Calculated properties

F8 Na2 U1 (space group I4/mmm, tetragonal) by r²SCAN → field gradient Vzz (F) 8.13 ×10²¹ V/m², field gradient's asymmetry (F) 0.15
TiGeTe (space group P4/nmm) by r2SCAN+rVV10 → field gradient Vzz (Ti) 0.16 ×10²¹ V/m², field gradient's asymmetry (Ti) 0.00, quadrupole coupling size (Ti) 0.957 MHz, highest NQR line (Ti) 0.205 MHz, field gradient Vzz (Ge) -13.1 ×10²¹ V/m², field gradient's asymmetry (Ge) 0.00
Cr2Al3 (space group P4132) by r²SCAN → field gradient Vzz (Cr) 2.30 ×10²¹ V/m², field gradient's asymmetry (Cr) 0.00, quadrupole coupling size (Cr) 8.34 MHz, highest NQR line (Cr) 4.17 MHz, field gradient Vzz (Al) 2.30 ×10²¹ V/m², field gradient's asymmetry (Al) 0.36
As2 Ba3 O16 P4 (space group C2/c, monoclinic) by r²SCAN → field gradient Vzz (As) -27.1 ×10²¹ V/m², field gradient's asymmetry (As) 0.12, quadrupole coupling size (As) 204 MHz, highest NQR line (As) 102 MHz
Ag1 Ge2 Sr1 Zn1 (space group I$\bar{4}$m2, tetragonal) by r²SCAN → field gradient Vzz (Zn) -2.42 ×10²¹ V/m², field gradient's asymmetry (Zn) 0.00, quadrupole coupling size (Zn) 7.14 MHz, highest NQR line (Zn) 2.14 MHz, field gradient Vzz (Ge) 5.20 ×10²¹ V/m², field gradient's asymmetry (Ge) 0.35
La5 P1 Sn3 (space group P6$_{3}$/mcm, hexagonal) by r²SCAN → field gradient Vzz (Sn) 10.9 ×10²¹ V/m², field gradient's asymmetry (Sn) 0.07, field gradient Vzz (P) -0.97 ×10²¹ V/m², field gradient's asymmetry (P) 0.00
P3 Pd2 Sr1 (space group P2$_{1}$/c, monoclinic) by r²SCAN → field gradient Vzz (Sr) -8.94 ×10²¹ V/m², field gradient's asymmetry (Sr) 0.45, quadrupole coupling size (Sr) 65.9 MHz, highest NQR line (Sr) 10.8 MHz
Ir1 Mo1 Pt1 V1 (space group Pmmm, orthorhombic) by r²SCAN → field gradient Vzz (V) 2.36 ×10²¹ V/m², field gradient's asymmetry (V) 0.41, quadrupole coupling size (V) 2.96 MHz, highest NQR line (V) 0.624 MHz, field gradient's asymmetry (Mo) 0.87
Al1 B2 Fe1 O6 (space group R$\bar{3}$, rhombohedral) by r2SCAN+U → field gradient Vzz (B) 2.88 ×10²¹ V/m², field gradient's asymmetry (B) 0.00, quadrupole coupling size (B) 2.82 MHz, highest NQR line (B) 1.41 MHz, field gradient Vzz (O) -7.75 ×10²¹ V/m², field gradient's asymmetry (O) 0.41
C9H11BrN2O4 (space group P21) by r2SCAN+rVV10 → field gradient Vzz (Br) 6.59 ×10²¹ V/m², field gradient's asymmetry (Br) 0.54, quadrupole coupling size (Br) 49.2 MHz, highest NQR line (Br) 25.8 MHz
Si1 Ti1 (space group Cmcm, orthorhombic) by r²SCAN → field gradient Vzz (Ti) -1.07 ×10²¹ V/m², field gradient's asymmetry (Ti) 0.50, quadrupole coupling size (Ti) 6.37 MHz, highest NQR line (Ti) 1.33 MHz, field gradient Vzz (Si) -1.04 ×10²¹ V/m², field gradient's asymmetry (Si) 0.23
Zr2Ta (space group C2/m) by r²SCAN → field gradient Vzz (Ta) 9.01 ×10²¹ V/m², field gradient's asymmetry (Ta) 0.35, quadrupole coupling size (Ta) 690 MHz, highest NQR line (Ta) 146 MHz
Ta4Nb2C3P3 (space group C2/c) by r²SCAN → field gradient Vzz (Nb) -0.83 ×10²¹ V/m², field gradient's asymmetry (Nb) 0.05, quadrupole coupling size (Nb) 6.46 MHz, highest NQR line (Nb) 1.08 MHz
Li4 Mg1 O8 Rh3 (space group R$\bar{3}$m, rhombohedral) by r²SCAN → field gradient Vzz (Mg) 0.40 ×10²¹ V/m², field gradient's asymmetry (Mg) 0.00, quadrupole coupling size (Mg) 1.93 MHz, highest NQR line (Mg) 0.579 MHz, field gradient Vzz (Rh) -4.30 ×10²¹ V/m², field gradient's asymmetry (Rh) 0.70
Bi2 Li1 S6 Ta1 (space group R3, rhombohedral) by r²SCAN → field gradient Vzz (Li) 0.045 ×10²¹ V/m², field gradient's asymmetry (Li) 0.00, quadrupole coupling size (Li) 0.044 MHz, highest NQR line (Li) 0.022 MHz, field gradient Vzz (Ta) 5.79 ×10²¹ V/m², field gradient's asymmetry (Ta) 0.00
ZrCo4Ga (space group F-43m) by r²SCAN → field gradient Vzz (Zr) 0.00 ×10²¹ V/m², field gradient Vzz (Co) -4.81 ×10²¹ V/m², field gradient's asymmetry (Co) 0.00, quadrupole coupling size (Co) 48.8 MHz, highest NQR line (Co) 10.5 MHz, field gradient Vzz (Ga) 0.00 ×10²¹ V/m²
Hf3Ni2Cu (space group Cmmm) by r²SCAN → field gradient Vzz (Ni) -0.53 ×10²¹ V/m², field gradient's asymmetry (Ni) 0.95, quadrupole coupling size (Ni) 2.09 MHz, highest NQR line (Ni) 1.19 MHz, field gradient Vzz (Cu) -0.88 ×10²¹ V/m², field gradient's asymmetry (Cu) 0.62
Ag2 La3 (space group I4/mmm, tetragonal) by r²SCAN → field gradient Vzz (Ag) -1.78 ×10²¹ V/m², field gradient's asymmetry (Ag) 0.00
Cl6 Co1 Na1 Y1 (space group P$\bar{3}$1c, trigonal) by r2SCAN+U+rVV10 → field gradient Vzz (Co) 8.17 ×10²¹ V/m², field gradient's asymmetry (Co) 0.00, quadrupole coupling size (Co) 82.9 MHz, highest NQR line (Co) 17.8 MHz, field gradient Vzz (Cl) -6.58 ×10²¹ V/m², field gradient's asymmetry (Cl) 0.71
Cu2 La1 Zn1 (space group Pnma, orthorhombic) by r²SCAN → field gradient Vzz (La) 10.0 ×10²¹ V/m², field gradient's asymmetry (La) 0.80, quadrupole coupling size (La) 50.0 MHz, highest NQR line (La) 9.99 MHz, field gradient Vzz (Zn) -3.27 ×10²¹ V/m², field gradient's asymmetry (Zn) 0.51
Cl5 Cu1 Fr2 (space group I4mm, tetragonal) by r2SCAN+rVV10 → field gradient Vzz (Fr) 20.7 ×10²¹ V/m², field gradient's asymmetry (Fr) 0.28, field gradient Vzz (Cu) -17.6 ×10²¹ V/m², field gradient's asymmetry (Cu) 0.00, quadrupole coupling size (Cu) 93.7 MHz, highest NQR line (Cu) 46.9 MHz
Cd2 O1 Se1 (space group Cmc2$_{1}$, orthorhombic) by r²SCAN → field gradient Vzz (O) -1.36 ×10²¹ V/m², field gradient's asymmetry (O) 0.31, quadrupole coupling size (O) 0.843 MHz, highest NQR line (O) 0.248 MHz, field gradient Vzz (Se) 8.02 ×10²¹ V/m², field gradient's asymmetry (Se) 0.72
ScCuBeP2 (space group P3m1) by r²SCAN → field gradient Vzz (Sc) 0.08 ×10²¹ V/m², field gradient's asymmetry (Sc) 0.00, quadrupole coupling size (Sc) 0.428 MHz, highest NQR line (Sc) 0.092 MHz, field gradient Vzz (Cu) 1.30 ×10²¹ V/m², field gradient's asymmetry (Cu) 0.00
Fr4 O17 Pa3 Si4 (space group C2/m, monoclinic) by r²SCAN → field gradient Vzz (Si) 2.00 ×10²¹ V/m², field gradient's asymmetry (Si) 0.33